Crystal  Space group  Theory  Result
CrN  P-6m2, No. 187  DFT-r2SCAN  volume of the unit cell 15.99 Å³; number of formula units Z 1
IrSr2H5  I4mm, No. 107  DFT-r2SCAN  cell volume V (Z = 2) 222.2 Å³
Ti3O5  Cmcm  DFT-HSE06  volume of the unit cell (Z = 4) 369.3 Å³; volume per atom 11.54 Å³
Ni3PdS4  P-43m, No. 215  PET-OMat-S (machine-learned potential)  unit-cell volume 133.1 Å³; number of atoms in the cell 8; volume per atom 16.64 Å³
MnNb3  Cmmm, No. 65  PET-OMat-S (machine-learned potential)  unit cell volume 132.4 Å³; number of formula units Z 2
cubic Laves phase Ir2Ho  -  vdW-DF3-opt2  unit-cell volume (Z = 8) 423.4 Å³
Li4CuNI2  Immm  PBEsol+U  unit cell volume 311.2 Å³; number of atoms in the cell 16
Si3CO8  C2, No. 5  SevenNet-0 (machine-learned potential)  unit cell volume 297.4 Å³; number of formula units Z 2
CaS3  Pmm2, No. 25  PET-OMat-S (machine-learned potential)  volume of the conventional unit cell 88.14 Å³; number of atoms in the cell 4
SiC3  P-4m2  MACE-MPA-0 (machine-learned potential)  cell volume 32.60 Å³; number of formula units Z 1
TiPu2K3S6  C2/m, No. 12  DFT-r2SCAN  unit cell volume 607.9 Å³; number of formula units Z 2; volume per atom 25.33 Å³
ε-InSe  -  optB88-vdW  unit-cell volume (Z = 4) 246.5 Å³
Cu2Sr4O7  P4/mbm, No. 127  r²SCAN+U  unit cell volume (26 atoms) 374.4 Å³
ScBr2Cl  C2/m  vdW-DF2  cell volume (16 atoms) 499.8 Å³; volume per atom 31.24 Å³
InAgSe2  P42/m, No. 84  AM05  cell volume 277.6 Å³; number of formula units Z 2
SnSTe  P21/m, No. 11  DFT (LDA)  unit cell volume (Z = 2) 157.1 Å³
Zr6CBi  R-3, No. 148  DFT-r2SCAN  unit cell volume (hexagonal axes, Z = 3) 514.1 Å³
Pb5Se3Te2  Immm, No. 71  DFT-PBEsol  unit-cell volume 608.2 Å³; number of formula units Z 2
Sc3Sn4B  P-1  DFT-r2SCAN  unit-cell volume (Z = 10) 1744 Å³
GaCd2AgSe4  I-42m, No. 121  DFT-r2SCAN  unit-cell volume 429.7 Å³; number of atoms in the cell 16
zinc-blende HgTe  -  MS-PBEl  conventional cell volume 281.7 Å³; number of atoms in the cell 8
IrP2  Pa-3, No. 205  DFT-r2SCAN  unit-cell volume (12 atoms) 184.3 Å³
Mo4Ta  R-3m, No. 166  DFT-PBEsol  unit cell volume (hexagonal axes, 15 atoms) 236.1 Å³; volume per atom 15.74 Å³
SnZr2B  R-3m, No. 166  DFT-PBEsol  cell volume V (hexagonal axes) 225.4 Å³; number of atoms in the cell 12
Li2BC2  I4/mmm, No. 139  DFT-PBEsol  unit cell volume (Z = 2) 96.17 Å³; volume per atom 9.617 Å³
CdGeO3  C2/c, No. 15  r²SCAN+rVV10  unit cell volume 514.0 Å³; number of formula units Z 8
RuBiF6  R-3, No. 148  DFT-r2SCAN  volume of the conventional unit cell (hexagonal axes, Z = 3) 362.6 Å³; volume per atom 15.11 Å³
Ta3Ag  P4/mmm  DFT-PBEsol  unit cell volume 69.84 Å³; number of atoms in the cell 4; volume per atom 17.46 Å³
Pb2CGe  P3m1, No. 156  rev-vdW-DF2  conventional cell volume 289.9 Å³; number of formula units Z 3
W3Nb4  Cm, No. 8  PET-OMAD-S (machine-learned potential)  cell volume V (Z = 2) 233.7 Å³; volume per atom 16.69 Å³
IrBiO3  Pnma, No. 62  r²SCAN+rVV10  cell volume V 243.6 Å³; number of atoms in the cell 20
Cd5S4Se  I-4, No. 82  DFT-r2SCAN  unit-cell volume 520.8 Å³; number of formula units Z 2